Calculated properties

Calculations on AlFe3Hf2 in R-3m with r2SCAN yield a unit cell volume (hexagonal axes, Z = 3) of 267.5 Å³.

Calculations on zinc-blende GaSb in F-43m with PBEsol yield a volume of the unit cell (Z = 4) of 228.2 Å³ and a volume per atom of 28.52 Å³.

Calculations on GdPt2In7 in I4/mmm with PBE+U yield a unit cell volume of 473.8 Å³, a number of atoms in the cell of 20 and a volume per atom of 23.69 Å³.

Calculations on BiSn2ScO6 in Amm2 with SevenNet-0 (machine-learned potential) yield a unit cell volume of 315.5 Å³ and a number of atoms in the cell of 20.

With r2SCAN, we obtain for FeHgO3 in R-3c a unit cell volume (hexagonal axes, 30 atoms) of 325.8 Å³ and a volume per atom of 10.86 Å³.

Calculations on Al5N2PAs2 in Cm with r2SCAN yield a unit cell volume of 327.8 Å³, a number of atoms in the cell of 20 and a volume per atom of 16.39 Å³.

Calculations on corundum-type Ta2Mg4O9 in P-3c1 with r2SCAN yield a unit cell volume (30 atoms) of 322.8 Å³ and a volume per atom of 10.76 Å³.

With r2SCAN, we obtain for Sn5Ge4 in P-3 a unit cell volume of 1063 Å³ and a number of formula units Z of 4.

With PBEsol, we obtain for Li2NaCl3 in Cmc21 a unit cell volume (24 atoms) of 539.0 Å³.

With PBEsol, we obtain for MnW2B2 in P4/mbm a cell volume V of 104.1 Å³ and a number of formula units Z of 2.

With r2SCAN, we obtain for In4AuPd15 in P4/mmm a cell volume (Z = 1) of 317.6 Å³.

With PBEsol, we obtain for scandium orthovanadate (ScVO4) in P2/c a unit-cell volume of 120.8 Å³, a number of formula units Z of 2 and a volume per atom of 10.07 Å³.